Formula, Symmetry, Method, Result
Cs2TeCl4I2, I4/m, DFT (PBEsol), unit cell volume 644.2 Å³; number of atoms in the cell 18
CoGe2, Cmce, AM05, unit cell volume (24 atoms) 336.5 Å³